Task: estimate the HSE06+D3 result for monoclinic C8H2F4Se4 (C2/m, monoclinic) (under an applied pressure of 4.5 GPa).
Answer: mean atomic volume 14.6 A^3/atom

Task: estimate the DFT (r2SCAN) result for tetragonal HfZrNb2Ge2 (I4mm, tetragonal).
Answer: mean atomic volume 18.4 A^3/atom